Simulation summary

Calculations on CaCo(AsO4)(OH) (P212121) with r²SCAN+U yield an As-site V_zz of 3.50 ×10²¹ V/m², a quadrupole asymmetry parameter for arsenic of 0.76, a magnitude of e²qQ/h at the As site of 26.3 MHz and a max. NQR freq. (As) of 14.4 MHz.

Calculations on NaAcCd2O4 (No. 139) with r²SCAN yield an Ac-site V_zz of 13.2 ×10²¹ V/m² and a quadrupole asymmetry parameter for actinium of 0.00.

With r²SCAN, we obtain for FeRh8 (No. 139) a Fe-site V_zz of 0.16 ×10²¹ V/m² and a quadrupole asymmetry parameter for iron of 0.00.

Calculations on C11H13BrN2O2S2 (No. 2) with r²SCAN+rVV10 yield a Br-site V_zz of 75.3 ×10²¹ V/m², a quadrupole asymmetry parameter for bromine of 0.08, a magnitude of e²qQ/h at the Br site of 562 MHz and a max. NQR freq. (Br) of 281 MHz.

With r²SCAN, we obtain for KLi2SbS4 (I-42m) a K-site V_zz of 0.44 ×10²¹ V/m², a quadrupole asymmetry parameter for potassium of 0.00, a magnitude of e²qQ/h at the K site of 0.639 MHz, a max. NQR freq. (K) of 0.320 MHz, a Li-site V_zz of 0.158 ×10²¹ V/m² and a quadrupole asymmetry parameter for lithium of 0.00.

Calculations on NiAl6Ge2 (No. 189) with r²SCAN yield a Ge-site V_zz of 1.99 ×10²¹ V/m², a quadrupole asymmetry parameter for germanium of 0.00, a magnitude of e²qQ/h at the Ge site of 9.41 MHz and a max. NQR freq. (Ge) of 1.57 MHz.

With r²SCAN, we obtain for Cr5Se6 (P-31c) a Se-site V_zz of -6.99 ×10²¹ V/m² and a quadrupole asymmetry parameter for selenium of 0.33.

Calculations on CsPb2VBr8 (No. 2) with r²SCAN+U+rVV10 yield a Cs-site V_zz of -3.07 ×10²¹ V/m², a quadrupole asymmetry parameter for cesium of 0.91, a magnitude of e²qQ/h at the Cs site of 0.255 MHz, a max. NQR freq. (Cs) of 0.050 MHz, a Pb-site V_zz of -9.24 ×10²¹ V/m² and a quadrupole asymmetry parameter for lead of 0.33.

Calculations on Zr2At5Cl (No. 38) with r²SCAN+rVV10 yield a Zr-site V_zz of -11.6 ×10²¹ V/m², a quadrupole asymmetry parameter for zirconium of 0.07, a magnitude of e²qQ/h at the Zr site of 49.2 MHz, a max. NQR freq. (Zr) of 14.8 MHz, a Cl-site V_zz of -3.90 ×10²¹ V/m² and a quadrupole asymmetry parameter for chlorine of 0.33.

With r²SCAN, we obtain for Cs2NaFeH6 (No. 164) a Cs-site V_zz of 10.0 ×10²¹ V/m², a quadrupole asymmetry parameter for cesium of 0.09, a magnitude of e²qQ/h at the Cs site of 0.831 MHz, a max. NQR freq. (Cs) of 0.178 MHz, a Na-site V_zz of -3.53 ×10²¹ V/m² and a quadrupole asymmetry parameter for sodium of 0.03.

With r²SCAN, we obtain for YAu5Al2 (Immm) an Y-site V_zz of 5.41 ×10²¹ V/m², a quadrupole asymmetry parameter for yttrium of 0.54, an Al-site V_zz of 2.73 ×10²¹ V/m², a quadrupole asymmetry parameter for aluminum of 0.29, a magnitude of e²qQ/h at the Al site of 9.68 MHz and a max. NQR freq. (Al) of 2.86 MHz.

Calculations on K3ReH6 (No. 225) with r²SCAN yield a H-site V_zz of 1.12 ×10²¹ V/m², a quadrupole asymmetry parameter for hydrogen of 0.23, a magnitude of e²qQ/h at the H site of 0.077 MHz and a max. NQR freq. (H) of 0.062 MHz.